{"formula": "vacancy-ordered double perovskite Cs2TeI6", "xc": "LDA", "conventional cell volume [Å³]": 1495, "number of atoms in the cell": 36}
{"formula": "beta-RuTa", "xc": "PET-OMAD-S (machine-learned potential)", "conventional cell volume (Z = 1) [Å³]": 30.93}
{"formula": "LaRuCoB2", "sg": "I-4m2, No. 119", "xc": "r²SCAN", "conventional cell volume [Å³]": 145.8, "number of formula units Z": 2}
{"formula": "wurtzite GaP", "sg": "P63mc, No. 186", "xc": "PBEsol", "conventional cell volume [Å³]": 80.25, "number of atoms in the cell": 4}
{"formula": "h-BN-type ZnO", "sg": "P63/mmc", "xc": "HSE12s", "conventional cell volume [Å³]": 45.39, "number of formula units Z": 2, "volume per atom [Å³]": 11.35}
{"formula": "Ga2TeS", "sg": "P63mc", "xc": "HSE06+D3", "conventional cell volume [Å³]": 213.7, "number of formula units Z": 2}
{"formula": "fcc NbH2", "xc": "PBEsol", "conventional cell volume (Z = 4) [Å³]": 92.04}
{"formula": "rocksalt NaF", "xc": "PET-OMAD-S (machine-learned potential)", "conventional cell volume [Å³]": 100.4, "number of atoms in the cell": 8, "volume per atom [Å³]": 12.55}
{"formula": "Ba3PBr2", "sg": "Fddd", "xc": "r2SCAN+rVV10", "conventional cell volume (96 atoms) [Å³]": 3434}
{"formula": "HfZr2VN4", "sg": "C2, No. 5", "xc": "MACE-MPA-0 (machine-learned potential)", "conventional cell volume (Z = 4) [Å³]": 365.3}
{"formula": "Cs2MoSe4", "sg": "I41/a, No. 88", "xc": "r²SCAN", "conventional cell volume [Å³]": 1590, "number of formula units Z": 4, "volume per atom [Å³]": 56.78}
{"formula": "BaSrAu6Ga4", "sg": "P6/mmm, No. 191", "xc": "PET-OMat-S (machine-learned potential)", "conventional cell volume [Å³]": 262.4, "number of formula units Z": 1, "volume per atom [Å³]": 21.87}
{"formula": "TaNb4N5", "sg": "Cm, No. 8", "xc": "PBEsol", "conventional cell volume [Å³]": 212.8, "number of atoms in the cell": 20}
{"formula": "SrCaPt2Ga2", "sg": "P-3m1", "xc": "AM05", "conventional cell volume [Å³]": 130.4, "number of formula units Z": 1, "volume per atom [Å³]": 21.74}
{"formula": "Fe9Zn", "sg": "P4/mmm, No. 123", "xc": "r²SCAN", "conventional cell volume (10 atoms) [Å³]": 119.2}
{"formula": "GeSiO4", "sg": "P-421m, No. 113", "xc": "PBEsol", "conventional cell volume (12 atoms) [Å³]": 103.4}
{"formula": "BaBeSi2Te6", "sg": "P1, No. 1", "xc": "r²SCAN", "conventional cell volume (10 atoms) [Å³]": 325.0}
{"formula": "rock-salt ScS", "sg": "Fm-3m", "xc": "r2SCAN+rVV10", "conventional cell volume [Å³]": 140.0, "number of atoms in the cell": 8}
{"formula": "cubic perovskite SrFeO3", "sg": "Pm-3m, No. 221", "xc": "PET-OMat-S (machine-learned potential)", "conventional cell volume (Z = 1) [Å³]": 59.46}
{"formula": "AuPd5Sn6", "sg": "P-3m1, No. 164", "xc": "r²SCAN", "conventional cell volume [Å³]": 247.1, "number of formula units Z": 1, "volume per atom [Å³]": 20.59}
{"formula": "Ta2Re7", "sg": "P-3m1, No. 164", "xc": "MACE-MPA-0 (machine-learned potential)", "conventional cell volume [Å³]": 139.8, "number of atoms in the cell": 9}
{"formula": "Sc4N2O3", "sg": "C2/m, No. 12", "xc": "r²SCAN", "conventional cell volume (18 atoms) [Å³]": 223.1, "volume per atom [Å³]": 12.39}
{"formula": "BaMgO2", "sg": "R-3m", "xc": "PBE", "conventional cell volume (hexagonal axes, 12 atoms) [Å³]": 181.4}
{"formula": "Mg2TaRu", "sg": "P4/nmm", "xc": "r²SCAN", "conventional cell volume [Å³]": 145.3, "number of atoms in the cell": 8}
{"formula": "B2 CsBr", "xc": "r²SCAN", "conventional cell volume (2 atoms) [Å³]": 80.86}
{"formula": "RbKMg2P2", "sg": "P4mm, No. 99", "xc": "r2SCAN+rVV10", "conventional cell volume [Å³]": 153.1, "number of atoms in the cell": 6, "volume per atom [Å³]": 25.52}
{"formula": "V4AlC3 MAX phase", "xc": "OFR2", "conventional cell volume [Å³]": 165.4, "number of atoms in the cell": 16}
{"formula": "epsilon-FeSi", "sg": "P213", "xc": "PBEsol", "conventional cell volume [Å³]": 85.54, "number of formula units Z": 4}
{"formula": "TiO2", "sg": "P42/nmc, No. 137", "xc": "PET-OMat-S (machine-learned potential)", "conventional cell volume [Å³]": 61.01, "number of atoms in the cell": 6, "volume per atom [Å³]": 10.17}
{"formula": "MoNiP", "sg": "P-62m, No. 189", "xc": "r²SCAN", "conventional cell volume (9 atoms) [Å³]": 109.2}
{"formula": "fcc Mo", "xc": "PBE", "conventional cell volume (4 atoms) [Å³]": 64.22}
{"formula": "Rh3Sn", "sg": "Pm-3m, No. 221", "xc": "r²SCAN", "conventional cell volume (Z = 1) [Å³]": 60.39, "volume per atom [Å³]": 15.10}